## Sc$_{7}$InN$_{8}$ [P4/mmm, No. 123]
r2SCAN meta-GGA results
unit cell volume: 184.7 Å³
number of formula units Z: 1

## Cu2As2O7 [C2/m]
CHGNet 0.3.0 (machine-learned potential) results
remark: not the ground state
unit cell volume: 292.2 Å³
number of atoms in the cell: 22

## NiTlSe [C2/m]
PET-OMat-S (machine-learned potential) results
unit cell volume (12 atoms): 278.6 Å³

## EuOH [R-3m, No. 166]
DFT (PBEsol) results
unit cell volume (hexagonal axes, Z = 6): 237.4 Å³
volume per atom: 13.19 Å³

## CsSiH$_{2}$ [C2, No. 5]
mBEEF results
unit cell volume (16 atoms): 467.9 Å³

## Ba$_{4}$Mg$_{4}$Al$_{3}$Ga [I4mm, No. 107]
r2SCAN meta-GGA results
unit cell volume: 767.8 Å³
number of formula units Z: 2

## B1 yttrium antimonide
SevenNet-l3i5 (machine-learned potential) results
unit cell volume: 239.9 Å³
number of atoms in the cell: 8

## indium monosulfide (InS) [Fm-3m, No. 225]
SevenNet-l3i5 (machine-learned potential) results
unit cell volume: 180.4 Å³
number of formula units Z: 4
volume per atom: 22.55 Å³

## SrRuCuZn [R3m, No. 160]
HSE06 hybrid DFT results
unit cell volume (hexagonal axes): 256.2 Å³
number of atoms in the cell: 12

## SrCaSn [Pnma, No. 62]
r²SCAN+rVV10 results
unit cell volume (12 atoms): 414.1 Å³
volume per atom: 34.51 Å³

## MnFe$_{3}$B [Pbcm, No. 57]
r2SCAN meta-GGA results
unit cell volume: 215.2 Å³
number of atoms in the cell: 20

## Pd5CdP [P4/mmm]
SevenNet-0 (machine-learned potential) results
unit cell volume: 112.0 Å³
number of formula units Z: 1